Calculated properties

1. cubic CoLaO3: DFT-PBE magnetic moment 1.48 μB per formula unit
2. rhombohedral ThLi2Se3 in R-3: rev-vdW-DF2 net moment 0.00 μB/formula unit
3. orthorhombic Ga3Pd4Na2 in Cmce: DFT-r2SCAN magnetic moment per formula unit 0.00 μB
4. orthorhombic Al2CoRu2Nb in Pmma: r²SCAN+rVV10 total magnetization 0.22 μB per formula unit
5. tetragonal Mn4KSb3 in P4/mmm: r²SCAN+rVV10 net magnetisation per formula unit 0.00 μ_B
6. tetragonal Nb4KO5F in P4/mmm: DFT-r2SCAN magnetic moment 0.00 μB per formula unit
7. tetragonal Rh3P2 in P-4m2: DFT-r2SCAN magnetic moment 0.00 μB/formula unit
8. monoclinic Zn3Au4Mn2 in C2/m: HISS (remark: other calculations of this phase find no net moment) magnetic moment 9.23 μB/formula unit
9. tetragonal RuCo3La2Ge4 in P-4m2: SCAN (remark: other calculations of this phase find no net moment) total magnetization 1.39 μB per formula unit
10. cubic Be4Ba4Si19 in P-43n: DFT-r2SCAN net magnetic moment 0.00 μB/formula unit
11. hexagonal Hf2Te in P6_3/mmc: DFT-r2SCAN magnetic moment 0.00 μB/formula unit
12. trigonal NiMnK14O9 in P3: DFT-r2SCAN (remark: another spin order may be lower) magnetic moment 7.0 μB per formula unit